DFT results

According to r²SCAN, OsSi15C16 (Cm) has a net magnetic moment per f.u. of 0.00 Bohr magnetons.

At the GGA-PBEsol level, KRbMn2F6 (Fm-3m) shows a total magnetic moment per formula unit of 0.00 μB.

At the r2SCAN+rVV10 level, Sc4C (P-3m1) (remark: the magnetic order is undecided) shows a net moment per formula unit of 1.39 μB.

According to r²SCAN, La3Cu4As4O2 (I4/mmm) has a total magnetic moment of 0.00 μB per formula unit.